DFT results

[DFT-HSE06] Zr3TiPt4Pd8 (I4/mmm, tetragonal): theoretical band gap = 0.00 eV
[DFT (LDA)] Au2CuAl (P4/mmm, tetragonal): lowest optical phonon at the zone centre (negative if imaginary) = 34.28 cm⁻¹
[r2SCAN+rVV10] Al2O3–SiO2–CaO glass (62.6 mol% Al2O3, 27.6 mol% SiO2, 9.8 mol% CaO) (remark: a learned potential made the glass): density = 3.014 g/cm³, Young's modulus = 132.810 GPa, mean coordination of the cations = 4.577, mean bond length = 1.830 Å, formation energy = -3.180 eV/atom
[r2SCAN+rVV10 with HSE06 band edges] Sc3InN (100) on NiSi3P4 (100) (remark: this method failed a lab check: a barrier's change between two metals on one substrate): electron barrier = 0.568 eV, hole barrier = 0.344 eV
[r2SCAN+rVV10] Ba4PbBr10 (Immm): electrons per atom (filled shells, Ba 5p) = 6.0, band centre from the valence band top (filled shells, Ba 5p) = -11.17 eV, electrons per atom (filled shells, Pb 6s) = 2.0, band centre from the valence band top (filled shells, Pb 6s) = -6.32 eV, electrons per atom (filled shells, Pb 6p) = 1.3, electrons per atom (filled shells, Br 4p) = 5.7
[r2SCAN and r2SCAN+rVV10] ZrSnSe4 (Imm2, orthorhombic) (remark: signs depend on the cell's orientation): electrons' part of the Pockels coefficient (r51) = 1.07 pm/V, electrons' part of the Pockels coefficient (r33) = -1.19 pm/V, electrons' part of the Pockels coefficient (r23) = 2.72 pm/V, electrons' part of the Pockels coefficient (r13) = 0.77 pm/V, electrons' part of the Pockels coefficient (r42) = 4.25 pm/V
[DD-r2SCANH with spin-orbit coupling] barite-type BaCrO4, single point on the r2SCAN geometry: theoretical least direct gap = 5.77 eV [measured: band gap = 2.6 eV]
[r2SCAN+rVV10] Fr4AlSbCl12 (P4/mmm, tetragonal): volume = 30.8 Å³ per atom
[DFT-HSE06] chalcopyrite AgGaSe2 (I-42d), Sr on Ag's site (remark: further charges may be stable): transition level above valence band (+1/0) = 1.39 eV, transition level below conduction band (+1/0) = 0.01 eV
[r2SCAN+U] ZnVF5 (P21/c, monoclinic): electron mass (at 2° from a) = 36 m_e
[DFT-r2SCAN] Eu2Os3B5 (C2, monoclinic): elastic constant (C11) = 263 GPa, elastic constant (C12) = 73.8 GPa, elastic constant (C13) = 106 GPa, elastic constant (C22) = 364 GPa, elastic constant (C23) = 110 GPa, elastic constant (C33) = 329 GPa
[DFT-r2SCAN] Al5As2PSe3 (Pmm2, orthorhombic): largest longitudinal e = 0.16 C/m², largest longitudinal d = 2.1 pC/N, largest shear d = 5.0 pC/N, size of hydrostatic d = 0.7 pC/N, largest longitudinal g = 26.8 mV m/N, largest thickness coupling k2 = 0.3 %
[r2SCAN with spin–orbit coupling] Ca2Co2Ga (Immm, orthorhombic): orbital moments (spins along c, Co) = 0.080 μB
[HSE06 with spin–orbit coupling] ilmenite-type ZnGeO3 (R-3, rhombohedral), free carriers (electrons): highest power factor over relaxation time (300 K) = 2.2 ×10¹⁰ W/(m K² s), highest power factor over relaxation time (600 K) = 6.0 ×10¹⁰ W/(m K² s), highest power factor over relaxation time (900 K) = 11 ×10¹⁰ W/(m K² s)
[DFT-r2SCAN] Tl2Ca2O5 (C2/m, monoclinic): volume = 14.2 Å³ per atom
[DFT (LDA)] CsNa2Cl3 (P-3m1, trigonal): lowest optical phonon at the zone centre (negative if imaginary) = 67.70 cm⁻¹